Calculated properties

Formula; Symmetry; System; Method; Result
KCu4S3; P4/mmm; wavelength: 2480, thickness: 10; r²SCAN; "a* (redness/greenness) -7; b* 2; C* 7; solar absorptance αs (flat surface) 75 %; visible light transmittance of a film 10 nm thick 76 %; hyperbolic bandwidth 0.00 eV"
Rb2AuTl; Fm-3m; wavelength: 633, thickness: 10; PBEsol; "a* (redness/greenness) 66; b* 3; C* 66; solar absorptance αs (flat surface) 34 %; visible light transmittance of a film 10 nm thick 91 %; hyperbolic bandwidth 0.00 eV"
Na8Ga26N25; P3m1; wavelength: 633, thickness: 10; r²SCAN; "a* (redness/greenness) 10; b* -14; C* 17; solar absorptance αs (flat surface) 61 %; visible light transmittance of a film 10 nm thick 91 %; hyperbolic bandwidth 0.18 eV"
Hf4CN3; No. 139; wavelength: 800, thickness: 10; PBEsol; "a* (redness/greenness) -6; b* 52; C* 52; solar absorptance αs (flat surface) 23 %; visible light transmittance of a film 10 nm thick 70 %; hyperbolic bandwidth 0.00 eV"
MgZrS2; No. 123; wavelength: 633, thickness: 10; PBEsol; "a* (redness/greenness) 4; b* 24; C* 25; solar absorptance αs (flat surface) 37 %; visible light transmittance of a film 10 nm thick 65 %; hyperbolic bandwidth 0.00 eV"
Li13Cu4Cl9; Cmmm; wavelength: 729, thickness: 10; r²SCAN; "a* (redness/greenness) 5; b* 10; C* 11; solar absorptance αs (flat surface) 58 %; visible light transmittance of a film 10 nm thick 58 %; hyperbolic bandwidth 0.99 eV"
Ba3Nb2O7; No. 139; wavelength: 633, thickness: 200; PBEsol; "a* (redness/greenness) 20; b* -20; C* 29; solar absorptance αs (flat surface) 54 %; visible light transmittance of a film 200 nm thick 55 %; hyperbolic bandwidth 0.53 eV"
KW2O6; P4/m; wavelength: 633, thickness: 10; r²SCAN; "a* (redness/greenness) 38; b* -4; C* 38; solar absorptance αs (flat surface) 53 %; visible light transmittance of a film 10 nm thick 97 %; hyperbolic bandwidth 0.17 eV"